Simulation summary

* HfSn$_3$S$_3$Se$_5$ (P3m1), +1% biaxial strain in the (0001) plane: r2SCAN+rVV10 photon energy at which the absorption coefficient reaches 10 μm⁻¹ 2.050 eV, reflectivity R(λ = 589 nm) 32.90 %, refractive index at 589 nm 3.607, extinction coefficient k at 589 nm 0.526, refractive index at 193 nm 2.097, extinction coefficient k at 193 nm 2.477